Computed values

According to r2SCAN+SOC, Pb2Sn2SeTe3 [R3m] (-0.5% biaxial strain in the (0001) plane) has a volume of 32.5 A^3/atom. According to mBJ, K2RbSc3Te6 [Cm] (remark: doubtful) has a harmonic mean of the directional hole effective masses of 0.425 m_e. According to r2SCAN+rVV10, TaS5 [P2_1/m] has an elastic stiffness C46 of -0.3 GPa. According to HSE, K3Cu3As2 [R-3m] has a computed bandgap energy of 2.05 eV. At the r²SCAN level, K2ScSi4O10F [I4/m] shows an elastic stiffness C16 of 2.2 GPa. At the r2SCAN+rVV10 level, K3PoF [Pm-3m] shows an incompressibility of 23 GPa. According to r2SCAN+U, NaNpGeO5 [C2/c] has a Ge quadrupolar coupling constant C_Q (absolute value) of 15.2 MHz and a highest NQR transition frequency for Ge of 2.52 MHz. According to r²SCAN, a disordered solid solution of La2Sn0.5Zr1.5O7 [Fd-3m] has a volume of 14.3 A^3/atom. At the r2SCAN+rVV10 shifted to the HSE06 gap level, CsErGeTe3 [P2_1/m] shows a long-wavelength refractive index of 2.82, a high-frequency dielectric constant ε_∞ of 7.97, a real refractive index (589 nm) of 3.11, an optical anisotropy Δn in the long-wavelength limit of 0.558, an optical anisotropy Δn (589 nm) of 0.616 and a direct optical absorption onset E_onset at 1 μm⁻¹ of 1.43 eV. According to r²SCAN, the (0001) surface plane of Hf6FeGa2 [P-62m] (top layer a half-occupied layer of Hf3Fe, then Hf3Ga2) has a mean in-plane tensile surface stress of 1.5 N/m. According to r²SCAN, Sc6RuIn5 [Cmmm] has an imaginary part of the interband dielectric function at 0.5 eV of 39, an imaginary part of the interband dielectric function at 0.75 eV of 40, an imaginary part of the interband dielectric function at 1 eV of 35, an imaginary part of the interband dielectric function at 1.25 eV of 39, an imaginary part of the interband dielectric function at 1.5 eV of 32 and an imaginary part of the interband dielectric function at 2 eV of 20. According to LDA (VWN), Ca4AsTe2Cl [I4/mmm] (remark: doubtful) has an electron band mass of 0.37 m_e. At the r2SCAN+rVV10 with HSE06 band edges level, Al vacancy in AgAlTeSe [I212121] shows a ZPL (h⁺ capture at q = -2) of 1.16 eV, a d_FC (hole capture, initial charge state -2) of 0.16 eV, a PL peak position for radiative hole capture by the -2 charge state of 1.00 eV and a luminescence band width at room temperature for capture of a hole by the defect with charge -2 of 0.22 eV. At the r²SCAN level, Sc5Rh6Sn [Cmmm] shows a resistivity–mean free path product along the worst axis of 29.7 ×10⁻¹⁶ Ω m². At the r2SCAN+U+rVV10 level, nickel tetrafluoride [C2/m] shows an electron m* at 14° relative to the c axis of 1.4 m_e, an electron m* (∥ b) of 3.8 m_e and a conduction-band effective mass 14° off the bc-plane normal of 5.1 m_e. At the r²SCAN level, MnP-type PtGe [Pnma] shows an average interband contribution to Im(ε) in the 800–2500 nm range of 26. According to HSE, La diffusing interstitially in tetragonal stannous oxide (3+ charge state) (remark: In r2SCAN a form with the displaced host atom further from the guest, or the host further rearranged, lies up to 0.3 eV below the lowest compact form) has a (0 0 1) in-plane migration barrier of 1.54 eV. At the GGA-PBEsol level, the (110) surface plane of Y2ZnAl [Fm-3m] (12.6 Å film) shows a density of states N(E) averaged over approximately E_F ± 0.2 eV of 0.951 states/eV per atom. At the r²SCAN level, SrMg2PtSn [I4mm] shows an absorption cross section per particle volume (C_abs/V) for a small sphere immersed in water, 400 to 700 nm of 21 μm²/μm³ and an absorption cross section per particle volume (C_abs/V) for a small sphere immersed in water, 700 to 1350 nm of 6.3 μm²/μm³. According to r2SCAN+rVV10, CaHCl2 [C2/m] has a 1s-projected electron count per H site in the occupied bands of 1.0, a barycentre of the filled part of the H 1s band referenced to the valence band edge E_v of -4.06 eV, a 3p-projected electron count per Cl site in the occupied bands of 5.8 and a barycentre of the filled part of the Cl 3p band referenced to the valence band edge E_v of -1.02 eV. According to r2SCAN with HSE06 band edges, the GaN (0001)/TiIr interface (remark: this method failed its lab check) has an electron Schottky barrier of 0.82 eV and a hole Schottky barrier of 2.33 eV. According to PET-MAD-S 1.6 (machine-learned potential), SrCuZn2Ga [Imm2] has a lowest zone-center optical phonon frequency (negative if imaginary) of 77.03 cm⁻¹. According to r²SCAN, ZnBe3Se4 [Pmn21] has an incompressibility of 75 GPa. According to r²SCAN, HfCuZn2 [F-43m] has a total DOS at the Fermi energy calculated with SOC of 0.31 per eV per atom and a cohesion energy calculated with SO coupling of 3.39 eV atom⁻¹. According to MACE-MPA-0 (machine-learned potential), ordered NaCl0.8Br0.2 [C2/m] has an incompressibility of 21 GPa. At the r²SCAN level, BaCaSc2F10 [I4/mmm] shows a Ca quadrupolar coupling constant C_Q (absolute value) of 0.361 MHz, a highest NQR transition frequency for Ca of 0.077 MHz, a principal EFG component V_zz at the Sc site of -3.03 ×10²¹ V/m², an asymmetry parameter η of the Sc EFG tensor of 0.63, a Sc quadrupolar coupling constant C_Q (absolute value) of 16.1 MHz and a highest NQR transition frequency for Sc of 3.31 MHz. According to r2SCAN with HSE06 band edges, the Mg_In defect in ordered In0.5Al0.5P [I-42d] has a (0/-) acceptor level above the valence band of 0.05 eV and a (0/-) acceptor level below the conduction band of 2.30 eV. At the GGA-PBEsol level, Rb2HfBr4I2 [C2/m] (+2.4% uniaxial strain along [010], other dimensions held) shows a lowest zone-center optical phonon frequency (negative if imaginary) of 16.64 cm⁻¹, a one-third of the trace of the high-frequency dielectric tensor of 3.653 and a static refractive index n(0) averaged over directions of 1.911. At the r²SCAN level, SrRhZn3 [P4/nmm] shows a principal EFG component V_zz at the Sr site of 4.50 ×10²¹ V/m², an asymmetry parameter η of the Sr EFG tensor of 0.00, a Sr quadrupolar coupling constant C_Q (absolute value) of 33.2 MHz, a highest NQR transition frequency for Sr of 5.53 MHz, a principal EFG component V_zz at the Rh site of -4.29 ×10²¹ V/m² and an asymmetry parameter η of the Rh EFG tensor of 0.00. According to r²SCAN, BaCo4Sn12 [Im-3] has a modulus of the Co atomic spin moment with SO coupling of 0.91 Bohr magnetons. According to SevenNet-l3i5 (machine-learned potential), Pb4CoCuAg2N2 [I4/mmm] has a stiffness matrix element C44 of 1.25 GPa and a ν_VRH of 0.415. At the GGA-PBEsol level, WRu2Ir [P4/mmm] shows a lowest zone-center optical phonon frequency (negative if imaginary) of 98.07 cm⁻¹, a ρ_ph(300 K) in the ab plane of 10.38 uOhm cm, a phonon-limited resistivity along the c axis at room temperature of 10.69 uOhm cm, an e-ph coupling constant of 0.409 and a mean free path of electrons at room temperature of 8.579 nm.